Formula	Symmetry	Functional	Remark	Result
ordered Sn₀.₂₅Ge₀.₅Si₀.₂₅O₂	P3m1	AM05	-	cell volume V (12 atoms) 265.6 Å³
HoZr3Ir2	Pmc21	r²SCAN	-	cell volume (12 atoms) 254.5 Å³; volume per atom 21.21 Å³
Cl2 Cu1 O2 Pb2	I4/mmm	r²SCAN+rVV10	-	cell volume V 250.5 Å³; number of atoms in the cell 14; volume per atom 17.89 Å³
Te	R3̄	WC	doubtful: it relaxed to a cell whose proportions differ from the given one's by over 8%	unit cell volume (hexagonal axes, 18 atoms) 612.0 Å³
intermetallic Ra₃SrBi₂	Immm	PBEsol	-	unit cell volume (Z = 2) 542.2 Å³; volume per atom 45.18 Å³
Ca2Ti2SnSiO10	C2	PBEsol	-	volume of the conventional unit cell 393.8 Å³; number of atoms in the cell 32
copper iodide CuI₂	P3̄m1	r²SCAN+rVV10	-	unit cell volume (Z = 1) 87.36 Å³; volume per atom 29.12 Å³
intermetallic ZrNbNi₆	Pmm2	r²SCAN	-	unit cell volume 99.68 Å³; number of formula units Z 1; volume per atom 12.46 Å³
SiO2	C2/c	non-SCC DFTB (tight binding)	-	unit cell volume 333.6 Å³; number of atoms in the cell 24
intermetallic CsV₂PtAu	P2₁/c	PBE	-	cell volume V (20 atoms) 540.2 Å³
intermetallic Ti₄Zn₃Al	Pmmm	PBEsol	-	cell volume (Z = 1) 120.3 Å³; volume per atom 15.04 Å³
Cd2AsBr	R3m	PBE	-	unit-cell volume (hexagonal axes) 397.1 Å³; number of atoms in the cell 12; volume per atom 33.09 Å³
La3Au2Zn	P4/mmm	HSE06	-	cell volume V 162.0 Å³; number of atoms in the cell 6
intermetallic Hf₂RhPt	Cmcm	r²SCAN	-	volume of the conventional unit cell 289.0 Å³; number of formula units Z 4; volume per atom 18.06 Å³
GaAlO3	R3c	PET-OMAD-S (machine-learned potential)	-	conventional cell volume (hexagonal axes, Z = 6) 273.4 Å³
ordered Ba₀.₅Sr₀.₅TiO₃	Fm3̄m	PBE	-	volume of the conventional unit cell 507.3 Å³; number of atoms in the cell 40
hcp Cd	P6₃/mmc	PBEsol	-	cell volume V 40.92 Å³; number of atoms in the cell 2; volume per atom 20.46 Å³
2H-MoTe₂	P6₃/mmc	r²SCAN+rVV10+SOC	-	unit cell volume 154.1 Å³; number of atoms in the cell 6
Cl1 H2 Na1 O1	Cmcm	PBE	-	unit cell volume 585.3 Å³; number of atoms in the cell 40
rocksalt TiC	Fm3̄m	r²SCAN	-	unit cell volume 81.05 Å³; number of atoms in the cell 8
nickel tin telluride Ni₂Sn₄Te	P3̄m1	r²SCAN	-	cell volume V 327.5 Å³; number of atoms in the cell 14
calcium boride CaB₆	Pm3̄m	r²SCAN	-	unit cell volume (Z = 1) 70.91 Å³; volume per atom 10.13 Å³
B1 InN	-	optPBE-vdW	-	volume of the unit cell 105.4 Å³; number of atoms in the cell 8
pyrochlore Lu₂V₂O₇	-	r²SCANh	-	conventional cell volume (Z = 8) 964.5 Å³; volume per atom 10.96 Å³
RbKNaBi	F-43m	SCAN+rVV10	-	unit cell volume 564.8 Å³; number of atoms in the cell 16
ordered Si₀.₅Ge₀.₅	Imm2	PBEsol	-	cell volume (20 atoms) 425.6 Å³
CsK(OH)I	P21/m	r²SCAN+rVV10	-	unit cell volume 291.8 Å³; number of formula units Z 2
intermetallic Zr₂CoCuSn₂	I4̄2d	r²SCAN+rVV10	-	unit cell volume (24 atoms) 459.8 Å³
indium aluminum arsenide InAl₂As₃	I4̄m2	MACE-MPA-0 (machine-learned potential)	-	volume of the conventional unit cell 303.2 Å³; number of atoms in the cell 12; volume per atom 25.26 Å³
rubidium hafnium zirconium nitride RbHf₄Zr₂N₇	R3̄m	r²SCAN	-	volume of the conventional unit cell (hexagonal axes) 543.1 Å³; number of atoms in the cell 42; volume per atom 12.93 Å³
manganese selenide MnSe	Fm3̄m	MACE-MPA-0 (machine-learned potential)	not the ground state	cell volume (Z = 4) 160.7 Å³
Ag2BC2	I4/mmm	PET-OMat-S (machine-learned potential)	-	conventional cell volume 129.4 Å³; number of formula units Z 2